DFT results

We ran r2SCAN meta-GGA on FeMn3Hf2 (space group R-3m, #166) and found that its shear modulus is 76.9 GPa, its Young's modulus is 186 GPa, its Poisson ratio is 0.21, its density is 10.5 g/cm³, its hydrostatic bulk modulus is 106 GPa and its universal anisotropy index is 0.09.

When PdFe2Sr3O9 (space group P-3m1, #164) is calculated with r2SCAN+U, the shear modulus is 86.4 GPa, the Young's modulus is 219 GPa, the Poisson ratio is 0.27, the density is 5.91 g/cm³, the hydrostatic bulk modulus is 158 GPa and the universal anisotropy index is 0.03.

We ran r2SCAN meta-GGA on MnCu4Si2S7 (space group C2, #5) and found that its shear modulus is 34.6 GPa, its Young's modulus is 91.3 GPa, its Poisson ratio is 0.32, its density is 3.90 g/cm³, its hydrostatic bulk modulus is 84.9 GPa and its universal anisotropy index is 0.73.

When MgGaSbSe (space group Pmm2) is calculated with r2SCAN+rVV10, the shear modulus is 23 GPa and the Young's modulus is 61 GPa.

When K2CdSe2O6 (space group R-3m, #166) is calculated with r2SCAN meta-GGA, the shear modulus is 22.6 GPa, the Young's modulus is 59.0 GPa, the Poisson ratio is 0.31, the density is 4.16 g/cm³, the hydrostatic bulk modulus is 48.9 GPa and the universal anisotropy index is 1.1.

When Mn3Sc3S8 (space group C2/m) is calculated with r2SCAN meta-GGA, the shear modulus is 28.2 GPa, the Young's modulus is 75.1 GPa, the Poisson ratio is 0.33, the density is 3.18 g/cm³, the hydrostatic bulk modulus is 74.9 GPa and the universal anisotropy index is 0.53.

We ran r2SCAN meta-GGA on Hf8C2N3 (space group C2/m, #12) and found that its shear modulus is 112 GPa, its Young's modulus is 283 GPa, its Poisson ratio is 0.27, its density is 13.1 g/cm³, its hydrostatic bulk modulus is 201 GPa and its universal anisotropy index is 0.19.

When InMg2CuSe4 (space group Cm, #8) is calculated with r2SCAN+rVV10, the shear modulus is 18.2 GPa, the Young's modulus is 49.3 GPa, the Poisson ratio is 0.35, the density is 4.48 g/cm³, the hydrostatic bulk modulus is 55.2 GPa and the universal anisotropy index is 0.17.

We ran r2SCAN meta-GGA on PdMo2B2 (space group Pmmn, #59) and found that its shear modulus is 136 GPa and its Young's modulus is 349 GPa.

We ran r2SCAN+rVV10 on ScAsS (space group Pnma, #62) and found that its shear modulus is 64 GPa and its Young's modulus is 159 GPa.

When Ir4BaB4 (space group P42/n, #86) is calculated with r2SCAN meta-GGA, the shear modulus is 89.4 GPa, the Young's modulus is 236 GPa, the Poisson ratio is 0.32, the density is 13 g/cm³, the hydrostatic bulk modulus is 215 GPa and the universal anisotropy index is 0.17.

When Bi3SnAl2K (space group R3m, #160) is calculated with r2SCAN meta-GGA, the shear modulus is 17 GPa and the Young's modulus is 43 GPa.

When Cu3SbF12 (space group Im-3m, #229) is calculated with r2SCAN meta-GGA, the shear modulus is 34.6 GPa, the Young's modulus is 92.3 GPa, the Poisson ratio is 0.33, the density is 3.86 g/cm³, the hydrostatic bulk modulus is 92.1 GPa and the universal anisotropy index is 2.2.

When NiAs-type NiTe (space group P63/mmc) (no spin) is calculated with r2SCAN meta-GGA, the shear modulus is 32.3 GPa and the Young's modulus is 88.1 GPa.

We ran r2SCAN+rVV10 on C15H24CrN3 (space group R3, #146) and found that its shear modulus is 5.8 GPa, its Young's modulus is 15.0 GPa, its Poisson ratio is 0.29, its density is 1.34 g/cm³, its hydrostatic bulk modulus is 11.7 GPa and its universal anisotropy index is 1.8.

We ran r2SCAN+rVV10 on BiCs3Se3 (space group P213, #198) and found that its shear modulus is 5.9 GPa, its Young's modulus is 15.3 GPa, its Poisson ratio is 0.29, its density is 4.79 g/cm³, its hydrostatic bulk modulus is 12.2 GPa and its universal anisotropy index is 0.16.

We ran r2SCAN meta-GGA on Ru2V2Ti3 (space group R-3m, #166) and found that its shear modulus is 98 GPa and its Young's modulus is 250 GPa.

We ran r2SCAN meta-GGA on β-Pt3Nb and found that its shear modulus is 107 GPa, its Young's modulus is 284 GPa, its Poisson ratio is 0.33, its density is 18 g/cm³, its hydrostatic bulk modulus is 272 GPa and its universal anisotropy index is 0.27.

When Rh2ReMoTi2C3 (space group P63mc, #186) is calculated with r2SCAN meta-GGA, the shear modulus is 140 GPa and the Young's modulus is 359 GPa.

We ran r2SCAN meta-GGA on Mg4NiCu (space group P4/mcc) and found that its shear modulus is 30.5 GPa, its Young's modulus is 78.8 GPa, its Poisson ratio is 0.29, its density is 3.50 g/cm³, its hydrostatic bulk modulus is 63.1 GPa and its universal anisotropy index is 0.76.

We ran r2SCAN meta-GGA on Zn2TiON2 (space group Cmc21) and found that its shear modulus is 51 GPa and its Young's modulus is 135 GPa.

When CuNiP (space group F-43m, #216) is calculated with r2SCAN meta-GGA, the shear modulus is 60.2 GPa, the Young's modulus is 161 GPa, the Poisson ratio is 0.34, the density is 6.77 g/cm³, the hydrostatic bulk modulus is 164 GPa and the universal anisotropy index is 0.11.

When Sc4SiSeS2 (space group P2/m, #10) is calculated with r2SCAN meta-GGA, the shear modulus is 61.3 GPa, the Young's modulus is 150 GPa, the Poisson ratio is 0.23, the density is 3.81 g/cm³, the hydrostatic bulk modulus is 91.1 GPa and the universal anisotropy index is 0.45.

When Sr2GaSbSe5 (space group Cmc21) is calculated with r2SCAN+rVV10, the shear modulus is 22.2 GPa, the Young's modulus is 57.2 GPa, the Poisson ratio is 0.29, the density is 5.25 g/cm³, the hydrostatic bulk modulus is 44.9 GPa and the universal anisotropy index is 1.1.

When BiInPd2Hf2 (space group I-42d, #122) is calculated with r2SCAN meta-GGA, the shear modulus is 54.4 GPa, the Young's modulus is 142 GPa, the Poisson ratio is 0.31, the density is 11.4 g/cm³, the hydrostatic bulk modulus is 123 GPa and the universal anisotropy index is 0.13.

We ran r2SCAN meta-GGA on TiMnRhAl (space group I-4m2) and found that its shear modulus is 62.8 GPa, its Young's modulus is 165 GPa, its Poisson ratio is 0.31, its density is 6.74 g/cm³, its hydrostatic bulk modulus is 146 GPa and its universal anisotropy index is 3.1.

We ran r2SCAN meta-GGA on Ba2MgSeO6 (space group Fm-3m) and found that its shear modulus is 80.3 GPa, its Young's modulus is 200 GPa, its Poisson ratio is 0.24, its density is 6.22 g/cm³, its hydrostatic bulk modulus is 131 GPa and its universal anisotropy index is 0.79.

When ScBa2P2 (space group Ibam, #72) is calculated with r2SCAN+rVV10, the shear modulus is 18.4 GPa, the Young's modulus is 48.9 GPa, the Poisson ratio is 0.32, the density is 4.21 g/cm³, the hydrostatic bulk modulus is 46.2 GPa and the universal anisotropy index is 0.47.

We ran r2SCAN meta-GGA on Rh2RuTi (space group P4/mmm, #123) and found that its shear modulus is 125 GPa, its Young's modulus is 323 GPa, its Poisson ratio is 0.29, its density is 10.6 g/cm³, its hydrostatic bulk modulus is 258 GPa and its universal anisotropy index is 0.98.

We ran r2SCAN+rVV10 on AuZrF6 (space group P-1) and found that its shear modulus is 12.0 GPa, its Young's modulus is 32.2 GPa, its Poisson ratio is 0.34, its density is 5.64 g/cm³, its hydrostatic bulk modulus is 29.6 GPa and its universal anisotropy index is 6.2.

When SnRu2CoSc4 (space group R-3m, #166) is calculated with r2SCAN meta-GGA, the shear modulus is 51.9 GPa, the Young's modulus is 136 GPa, the Poisson ratio is 0.31, the density is 6.61 g/cm³, the hydrostatic bulk modulus is 118 GPa and the universal anisotropy index is 0.19.

We ran r2SCAN meta-GGA on Au6CaSi2 (space group P4/mmm, #123) and found that its shear modulus is 22.2 GPa, its Young's modulus is 62.6 GPa, its Poisson ratio is 0.41, its density is 12.8 g/cm³, its hydrostatic bulk modulus is 116 GPa and its universal anisotropy index is 3.8.